Simulation summary

Q: What does r²SCAN+U give for Ca2F12Ni3 in R3?
A: The maximum local magnetic moment is 1.73 μ_B, the saturation magnetization is 0.00 T and the E(lowest non-FM order) − E(FM) is -18 meV per magnetic atom.

Task: estimate the r²SCAN+rVV10 result for ReF4 in I4/mmm.
Answer: maximum local magnetic moment 1.33 μ_B, saturation magnetization 0.00 T and E(lowest non-FM order) − E(FM) -179 meV per magnetic atom

Task: estimate the r2SCAN result for Y2Co2H7 in C2/m.
Answer: maximum local magnetic moment 1.14 μ_B, saturation magnetization 0.00 T, magnitude of the spin polarisation of the Fermi-level density of states 0.0 % and E(lowest non-FM order) − E(FM) -23.9 meV per magnetic atom

Q: What does r2SCAN give for Fe8P in R-3?
A: The maximum local magnetic moment is 2.74 μ_B, the saturation magnetization is 2.32 T, the magnitude of the spin polarisation of the Fermi-level density of states is 39 % and the E(lowest non-FM order) − E(FM) is 220 meV per magnetic atom.

Task: estimate the r²SCAN+rVV10 result for Cl3Cr5O12 in R3 (remark: the magnetic order is undecided).
Answer: maximum local magnetic moment 1.96 μ_B, saturation magnetization 0.10 T and E(lowest non-FM order) − E(FM) 0.0 meV per magnetic atom

Q: What does r²SCAN+U give for Mn2O6TiV in P1?
A: The maximum local magnetic moment is 4.11 μ_B, the saturation magnetization is 0.11 T and the E(lowest non-FM order) − E(FM) is -13 meV per magnetic atom.

Q: What does r2SCAN give for Cr3O6Rb in C2/m?
A: The maximum local magnetic moment is 2.09 μ_B, the saturation magnetization is 0.68 T, the magnitude of the spin polarisation of the Fermi-level density of states is 100 % and the E(lowest non-FM order) − E(FM) is 7 meV per magnetic atom.

Q: What does r2SCAN give for Fe3Hf4Mn5 in Amm2 (remark: the magnetic order is undecided)?
A: The maximum local magnetic moment is 2.91 μ_B, the saturation magnetization is 0.72 T, the magnitude of the spin polarisation of the Fermi-level density of states is 35 % and the E(lowest non-FM order) − E(FM) is -89 meV per magnetic atom.

Measurements on Fe2NiO4 (inverse spinel, Fd-3m) find an ordered moment of 4.86 μB (for Fe, tetrahedral A site, neutron diffraction). Measurements on Fe2NiO4 (spinel, Fd-3m) find a saturation magnetisation of 0.339 T (290 K).
Task: estimate the HSE06 result for inverse spinel Fe2NiO4 in Imma.
Answer: maximum local magnetic moment 4.00 μ_B, saturation magnetization 0.32 T and E(lowest non-FM order) − E(FM) -197 meV per magnetic atom

Q: What does r²SCAN+U give for CoO5Si2 in P21?
A: The maximum local magnetic moment is 2.53 μ_B, the saturation magnetization is 0.00 T and the E(lowest non-FM order) − E(FM) is -16 meV per magnetic atom.

Task: estimate the r2SCAN result for TiNbFe3Al in P63mc.
Answer: maximum local magnetic moment 2.15 μ_B, saturation magnetization 0.59 T and magnitude of the spin polarisation of the Fermi-level density of states 47 %

Task: estimate the r²SCAN+U result for CoF4Mn in P2/m (remark: the magnetic order is undecided).
Answer: maximum local magnetic moment 4.25 μ_B, saturation magnetization 0.32 T and E(lowest non-FM order) − E(FM) -11 meV per magnetic atom